Within PBEsol+DMFT, TaW2MoP4 (C2) is found to have an electronic heat capacity coefficient γ of 10.200 mJ/(mol K²).
intermetallic Mo₂InSn₃ (Fmm2) was studied in PBEsol+DMFT, where its electronic heat capacity coefficient γ equals 10.968 mJ/(mol K²).
Within PBEsol+DMFT, intermetallic NbSn₄ (I-42m) is found to have an electronic heat capacity coefficient γ of 6.875 mJ/(mol K²).
intermetallic Ca₂NiPd (Fm-3m) (cell parameters taken from Ca₂PtPd) was studied in PBEsol+DMFT, where its electronic heat capacity coefficient γ equals 5.204 mJ/(mol K²).
Within PBEsol+DMFT, intermetallic Cr₃Co (Cmcm) is found to have an electronic heat capacity coefficient γ of 46.56 mJ/(mol K²).
Within PBEsol+DMFT, Co₃PtN (cobalt platinum nitride) (Pm-3m) is found to have an electronic heat capacity coefficient γ of 92.35 mJ/(mol K²).
intermetallic TaWCo₈Cu₂ (P-4m2) (2/2 superlattice) was studied in PBEsol+DMFT, where its electronic heat capacity coefficient γ equals 52.25 mJ/(mol K²).
Sn2TiTe2Se4 (C2/m) (-2% biaxial strain in the (001) plane) was studied in PBEsol+DMFT, where its electronic heat capacity coefficient γ equals 8.937 mJ/(mol K²).
intermetallic VPd₅ (Cmmm) ((100) plane strained biaxially by -2.4%) was studied in PBEsol+DMFT, where its electronic heat capacity coefficient γ equals 28.764 mJ/(mol K²).
intermetallic MoCr₃Rh₄ (I4/mmm) was studied in PBEsol+DMFT (remark: not the ground state), where its electronic heat capacity coefficient γ equals 23.784 mJ/(mol K²).
Ta2NbB4 (Immm) was studied in PBEsol+DMFT, where its electronic heat capacity coefficient γ equals 4.578 mJ/(mol K²).
SrCrPO₂ (P4/mmm) (pressure: 4 GPa) was studied in PBEsol+DMFT, where its electronic heat capacity coefficient γ equals 31.075 mJ/(mol K²).
Within PBEsol+DMFT, NbMoWReSe₈ (Pmm2) ((010) plane strained biaxially by +0.75%) is found to have an electronic heat capacity coefficient γ of 14.50 mJ/(mol K²).
intermetallic CoAu₂CuSn₂ (Immm) (uniaxially strained by +1.5% along [100], zero transverse strain) was studied in PBEsol+DMFT (remark: not the ground state), where its electronic heat capacity coefficient γ equals 19.116 mJ/(mol K²).
ordered Cr₃Al₀.₅Ga₀.₅N (Fm-3m) was studied in PBEsol+DMFT, where its electronic heat capacity coefficient γ equals 23.535 mJ/(mol K²).
Fe₂CoNiB₄ (iron cobalt nickel boride) (Amm2) was studied in PBEsol+DMFT, where its electronic heat capacity coefficient γ equals 31.416 mJ/(mol K²).
intermetallic Co₃CuNi₄ (P4/mmm) was studied in PBEsol+DMFT, where its electronic heat capacity coefficient γ equals 164.56 mJ/(mol K²).
CaRuAsF (P4/nmm) was studied in PBEsol+DMFT, where its electronic heat capacity coefficient γ equals 2.552 mJ/(mol K²).
Within PBEsol+DMFT, Ti₆C₂N (P4₂/mnm) is found to have an electronic heat capacity coefficient γ of 18.432 mJ/(mol K²).
Within PBEsol+DMFT, Y2IrNi3 (R-3m) is found to have an electronic heat capacity coefficient γ of 21.546 mJ/(mol K²).
Ti2IrAl8 (P4/mmm) was studied in PBEsol+DMFT, where its electronic heat capacity coefficient γ equals 13.05 mJ/(mol K²).
Within PBEsol+DMFT, intermetallic Zr₆Ti₃VAg₂ (I4mm) is found to have an electronic heat capacity coefficient γ of 42.18 mJ/(mol K²).
VMnCoNi (Pmmm) was studied in PBEsol+DMFT, where its electronic heat capacity coefficient γ equals 31.624 mJ/(mol K²).
intermetallic ZnCo₂Ga (Fm-3m) was studied in PBEsol+DMFT, where its electronic heat capacity coefficient γ equals 6.464 mJ/(mol K²).